{"formula": "rhombohedral Hg2TeSe", "sg": "#160", "xc": "r2SCAN+rVV10", "cell volume V (hexagonal axes, 12 atoms) [Å³]": 382.1}
{"formula": "orthorhombic MgZn3O4", "sg": "#26", "xc": "r2SCAN+D4", "cell volume V [Å³]": 188.2, "number of atoms in the cell": 16}
{"formula": "trigonal H8TiP2F6", "sg": "#164", "xc": "r2SCAN+D3(BJ)", "cell volume V (Z = 1) [Å³]": 178.1}
{"formula": "orthorhombic NiAl", "sg": "#59", "xc": "HSE12s", "cell volume V (4 atoms) [Å³]": 48.79}
{"formula": "monoclinic Li2CuGaF6", "sg": "#12", "xc": "DFT-PBEsol", "cell volume V (20 atoms) [Å³]": 230.7, "volume per atom [Å³]": 11.53}
{"formula": "CuNiS2", "sg": "P-4m2", "xc": "DFT-r2SCAN", "cell volume V [Å³]": 67.20, "number of formula units Z": 1, "volume per atom [Å³]": 16.80}
{"formula": "10H-ZnS", "xc": "PET-OMat-S (machine-learned potential)", "cell volume V [Å³]": 404.2, "number of atoms in the cell": 20, "volume per atom [Å³]": 20.21}
{"formula": "C14 TiMn2", "xc": "revPBE+D3", "cell volume V (Z = 4) [Å³]": 145.8}